Simulation summary

crystal & symmetry & method & result \\
\hline
monoclinic Mo$_{4}$WNb & C2/m, No. 12 & r2SCAN & unscreened plasma energy of the conduction electrons 7.32 eV; unscreened plasma energy (minimum over polarisation directions) 7.06 eV; energy of the lowest-lying plasmon 10.95 eV; plasmonic quality factor −ε$_{1}$/ε$_{2}$ at 633 nm 0.06; absorptance averaged over the solar spectrum in the opaque limit 34 %; visible light transmission (VLT) through a 10 nm film 16 % \\
tetragonal Zn$_{12}$Pd$_{3}$Ni & P4/mmm, No. 123 & r2SCAN & 3d-projected local density of states at the Fermi level per eV per nickel atom 0.55; 4d-projected local density of states at the Fermi level per eV per palladium atom 0.15; 3d-projected local density of states at the Fermi level per eV per zinc atom 0.007 \\